DFT results

| Crystal | Space group | Functional | Thermal expansion at 300 K (a) [ppm/K] | Thermal expansion at 300 K (b) [ppm/K] | Thermal expansion at 300 K (c) [ppm/K] |
|---|---|---|---|---|---|
| Mn3(BO3)2 | Pnnm | r2SCAN+U | 8.3 | 13.1 | 5.4 |